hexagonal Pd2CuZn6 (P6/mmm) | r2SCAN meta-GGA | Drude plasma frequency: 6.95 eV | √⟨v_F²⟩: 8.76 ×10⁵ m/s | ρ0 × λ: 10.7 ×10⁻¹⁶ Ω m² | smallest principal plasma frequency: 5.91 eV | max. plasma freq.: 7.42 eV | product of resistivity and electron mean free path along the most favourable axis: 10.3 ×10⁻¹⁶ Ω m²
tetragonal CaNiCuGa2 (I-4m2) | r2SCAN meta-GGA | Drude plasma frequency: 5.89 eV | √⟨v_F²⟩: 6.69 ×10⁵ m/s | ρ0 × λ: 10.0 ×10⁻¹⁶ Ω m² | smallest principal plasma frequency: 5.48 eV | max. plasma freq.: 6.08 eV | product of resistivity and electron mean free path along the most favourable axis: 9.11 ×10⁻¹⁶ Ω m²